Calculated properties

[PET-OMAD-S (machine-learned potential)] In2AlAs3 (C222_1): cell volume V (24 atoms) = 631.0 Å³, volume per atom = 26.29 Å³
[DFT (r2SCAN)] CrGa4Ge (C2/m): unit-cell volume = 2638 Å³, number of formula units Z = 24
[rev-vdW-DF2] half-Heusler HoNiSb: conventional cell volume = 248.8 Å³, number of formula units Z = 4
[DFT (r2SCAN)] W2Ti3Hf2N7 (R3m): cell volume (hexagonal axes) = 430.8 Å³, number of atoms in the cell = 42
[DFT (r2SCAN)] Sc2IrPt3 (R-3m): unit-cell volume (hexagonal axes, Z = 3) = 308.9 Å³, volume per atom = 17.16 Å³
[DFT (r2SCAN)] NiCuZn (C2/c): volume of the unit cell = 139.0 Å³, number of atoms in the cell = 12
[DFT (r2SCAN)] Sc2Cr2C3 (C2/m): volume of the unit cell = 164.2 Å³, number of formula units Z = 2
[PBEsol+D3(BJ)] AgTlSe2 (R-3m): cell volume V (hexagonal axes, Z = 3) = 258.9 Å³
[PET-OMat-S (machine-learned potential)] Cs5CuSb2 (R-3m): cell volume V (hexagonal axes, 24 atoms) = 1106 Å³
[DFT (PBEsol)] HfMoSi (Pnma): unit cell volume = 194.0 Å³, number of atoms in the cell = 12
[r2SCAN+rVV10] OsC4O4 (Ibam): unit cell volume = 545.0 Å³, number of formula units Z = 4, volume per atom = 15.14 Å³
[HISS] In3AlAs4 (Amm2): unit cell volume = 423.7 Å³, number of formula units Z = 2, volume per atom = 26.48 Å³